Fe$_6$TiGe$_6$ [P6/mmm], dilute As impurity by r2SCAN meta-GGA (remark: it replaces Ge; with a chemical potential of 0.0 eV for the replaced atom) → heat of solution from its element -0.15 eV
Ti$_4$AlN$_3$ [P6$_3$/mmc], dilute Sc impurity by r2SCAN meta-GGA (remark: it replaces Ti; with a chemical potential of -1.04 eV for the replaced atom) → heat of solution from its element -1.29 eV
L12 Ni3Pt [Pm-3m], dilute Ca solute by r2SCAN meta-GGA (remark: it replaces Ni; with a chemical potential of -0.05 eV for the replaced atom) → heat of solution from its element 0.69 eV
ScPtZn [Cmcm], dilute Ru solute by r2SCAN meta-GGA (remark: it replaces Pt; with a chemical potential of -2.18 eV for the replaced atom) → heat of solution from its element -0.35 eV
Fe$_2$Ta [P6$_3$/mmc], dilute Mn impurity by r2SCAN meta-GGA (remark: it replaces Ta; with a chemical potential of -0.25 eV for the replaced atom) → heat of solution from its element -0.35 eV